DFT results

Task: estimate the r2SCAN result for Al3Au4Sc (R-3m).
Answer: mean Bader basin volume (Sc) 10.9 Å³, mean Bader basin volume (Au) 25.6 Å³ and mean Bader basin volume (Al) 7.7 Å³

Q: What does r2SCAN give for Yb3Ir3Ga8 (Immm)?
A: The mean Bader basin volume (Yb) is 15.6 Å³, the mean Bader basin volume (Ir) is 21.6 Å³ and the mean Bader basin volume (Ga) is 17.2 Å³.

Task: estimate the r2SCAN result for O9Rh2Sr4Zr (P321).
Answer: mean Bader basin volume (Sr) 16.3 Å³, mean Bader basin volume (Rh) 11.5 Å³, mean Bader basin volume (Zr) 11.1 Å³ and mean Bader basin volume (O) 13.5 Å³

Task: estimate the r2SCAN result for Ca2Ir3CuSn4 (P-4m2).
Answer: mean Bader basin volume (Ca) 14.6 Å³, mean Bader basin volume (Ir) 28.0 Å³, mean Bader basin volume (Cu) 16.7 Å³ and mean Bader basin volume (Sn) 21.3 Å³

Q: What does r2SCAN give for Bi2MgSc6 (P-62m)?
A: The mean Bader basin volume (Sc) is 17.4 Å³, the mean Bader basin volume (Mg) is 33.4 Å³ and the mean Bader basin volume (Bi) is 41.5 Å³.

Task: estimate the r²SCAN+rVV10 result for CdCl2·2H2O (C2/m).
Answer: mean Bader basin volume (Cd) 15.1 Å³, mean Bader basin volume (O) 18.9 Å³, mean Bader basin volume (H) 2.2 Å³ and mean Bader basin volume (Cl) 30.2 Å³

Task: estimate the r²SCAN+rVV10 result for CrNa2SbTe4 (P2/m).
Answer: mean Bader basin volume (Na) 10.3 Å³, mean Bader basin volume (Cr) 13.0 Å³, mean Bader basin volume (Sb) 23.9 Å³ and mean Bader basin volume (Te) 42.8 Å³

Task: estimate the r2SCAN result for Au2NiSn2 (I41/amd).
Answer: mean Bader basin volume (Ni) 12.7 Å³, mean Bader basin volume (Au) 22.1 Å³ and mean Bader basin volume (Sn) 19.6 Å³

Task: estimate the r2SCAN result for CoHfS3Tl (P21/m).
Answer: mean Bader basin volume (Tl) 29.9 Å³, mean Bader basin volume (Co) 12.2 Å³, mean Bader basin volume (Hf) 12.3 Å³ and mean Bader basin volume (S) 26.0 Å³

Q: What does r2SCAN give for CaPa(PO4)2 (P-1)?
A: The mean Bader basin volume (Ca) is 11.6 Å³, the mean Bader basin volume (Pa) is 16.3 Å³, the mean Bader basin volume (P) is 2.7 Å³ and the mean Bader basin volume (O) is 13.6 Å³.

Task: estimate the r2SCAN result for CuNi2Si4 (R-3m).
Answer: mean Bader basin volume (Ni) 13.1 Å³, mean Bader basin volume (Cu) 13.2 Å³ and mean Bader basin volume (Si) 13.2 Å³

Q: What does r2SCAN give for Mg2RhTe (Cmcm)?
A: The mean Bader basin volume (Mg) is 7.3 Å³, the mean Bader basin volume (Rh) is 31.6 Å³ and the mean Bader basin volume (Te) is 39.4 Å³.